Im-3m Na(110) on R-3m KErS2(0001), fit 4 by r²SCAN+rVV10 -> shortest distance across the interface 2.68 Å, interface dipole potential step ΔV 2.12 eV
Ge (111) [Fd-3m] with a Bi2Ru2O7 (111) [Fd-3m] overlayer by r²SCAN+rVV10 -> shortest distance across the interface 1.82 Å
SnS2 (0001) [P-3m1] with a NiSi (011) [Pnma] overlayer by r²SCAN+rVV10 -> shortest distance across the interface 2.12 Å, interface dipole potential step ΔV -1.06 eV
TlCl (100) [Pm-3m] with a Pt2Si (112) [I4/mmm] overlayer by r²SCAN+rVV10 -> shortest distance across the interface 2.78 Å, interface dipole potential step ΔV 1.16 eV
WS2 (0001) [P63/mmc] with a BaPd (010) [Cmcm] overlayer by r²SCAN+rVV10 -> shortest distance across the interface 3.13 Å, interface dipole potential step ΔV -2.23 eV
Im-3m K(100) on I4/mmm Ba2ZrS4(001) by r²SCAN+rVV10 -> shortest distance across the interface 2.97 Å, interface dipole potential step ΔV -0.692 eV
SiO2 (001) [P41212] with a Cs2S3 (010) [Cmc21] overlayer by r²SCAN+rVV10 -> shortest distance across the interface 2.19 Å
C (111) [Fd-3m] with an InGaO3 (0001) [P63/mmc] overlayer by r²SCAN+rVV10 -> shortest distance across the interface 1.39 Å
Pm-3m Ba3SnO(100) on Pnma Sb2Se3(100) by r²SCAN+rVV10 -> shortest distance across the interface 3.12 Å, interface dipole potential step ΔV -1.57 eV
SrZn2As2 (0001) [P-3m1] with an Au (111) [Fm-3m] overlayer, fit 2 by r²SCAN+rVV10 -> shortest distance across the interface 2.61 Å, interface dipole potential step ΔV 0.913 eV
RbAu (110) [Pm-3m] with a TiSi2 (001) [Fddd] overlayer by r²SCAN+rVV10 -> shortest distance across the interface 2.57 Å, interface dipole potential step ΔV 1.30 eV
SrTiO3 (100) [Pm-3m] with a K (110) [Im-3m] overlayer by r²SCAN+rVV10 -> shortest distance across the interface 2.64 Å, interface dipole potential step ΔV -1.48 eV
TiO2 (100) [P42/mnm] with a TaN (11-20) [P-62m] overlayer by r²SCAN+rVV10 -> shortest distance across the interface 1.99 Å
Y2SiO5 (11-1) [C2/c] with a NiAs (10-10) [P63/mmc] overlayer by r²SCAN+rVV10 -> shortest distance across the interface 1.82 Å, interface dipole potential step ΔV 1.73 eV
P6/mmm ThIr5(0001) on P63/mmc GaS(0001) by r²SCAN+rVV10 -> shortest distance across the interface 2.29 Å, interface dipole potential step ΔV 0.84 eV
PbSe (100) [Fm-3m] with a NiSi (111) [Pnma] overlayer by r²SCAN+rVV10 -> shortest distance across the interface 2.31 Å, interface dipole potential step ΔV 0.403 eV